At the r²SCAN level, the (001) surface plane of La2(HPO3)3·H2O (C2/c, No. 15) (H-terminated, with O beneath) shows an outer atoms move out from slab middle (H) of 0.09 Å. According to r2SCAN with HSE06 band edges, In on Zn's site in α-ZnP2O6 (C2/c) (remark: further charges may be stable) has a transition level above valence band (+1/-1) of 5.79 eV and a transition level below conduction band (+1/-1) of 1.29 eV. According to HSE, Pt5SSc (P4/mmm, No. 123) has a density of states within about 0.2 eV of the Fermi level of 0.315 states/eV per atom. According to r2SCAN+rVV10, Cl7Cs2Cu (I4/mmm, No. 139) has a shear modulus of 9.1 GPa, a Young's modulus of 23.5 GPa, a Poisson ratio of 0.29, a density of 3.37 g/cm³, a hydrostatic bulk modulus of 18.6 GPa and a universal anisotropy index of 1.9.